Q: What does HSE06 give for Zn$_{4}$ReN$_{5}$ [I$\bar{4}$, no. 82]?
A: The volume of the conventional unit cell (20 atoms) is 246.4 Å³.

Task: estimate the r2SCAN+rVV10 result for cubic K$_{2}$LiAlF$_{6}$ [Fm$\bar{3}$m, no. 225].
Answer: unit-cell volume 468.0 Å³ and number of formula units Z 4

Q: What does r2SCAN give for CuAg$_{3}$SO [R3m, no. 160]?
A: The unit cell volume (hexagonal axes, 18 atoms) is 357.4 Å³.

Task: estimate the r2SCAN+rVV10 result for Rb2TcBr2Cl4 [I4/mmm].
Answer: unit-cell volume 509.0 Å³ and number of atoms in the cell 18